Calculated properties

cobalt-iron-zirconium-boron glass (81 at.% Co, 7 at.% Fe, 7 at.% Zr and 5 at.% B) was studied in r2SCAN meta-GGA (remark: a learned potential made the glass), where its gravimetric density equals 8.464 g/cm³ and its per-atom formation energy equals 0.035 eV atom⁻¹.
monoclinic Pt2NiFe9Mn3 in Cm was studied in DFT (PBEsol) (remark: doubtful), where its volumetric mass density equals 10.73 g/cm³, its avg. NN distance r_NN equals 2.407 Å, its a equals 4.440 Å, its b-axis lattice constant equals 7.563 Å, its unit cell dimension c equals 10.46 Å and its lattice angle β of the conventional cell equals 100.5 degrees.
Within DFT (PBEsol), tetragonal Ni4MgAs2 in P4_2/mnm is found to have a volumetric mass density of 7.38 g/cm³, an energy relative to competing phases of 18 meV atom⁻¹ and an electronic density of states at the Fermi level N(E_F) of 0.51 per eV per atom.
Within DFT (PBEsol), tetragonal Ag2Co4MoTi in P-4m2 is found to have a volumetric mass density of 9.713 g/cm³, an avg. NN distance r_NN of 2.554 Å, an a of 3.608 Å, a unit cell dimension c of 7.817 Å and a mean bond length between the Mo site and its 12 nearest neighbours of 2.602 Å.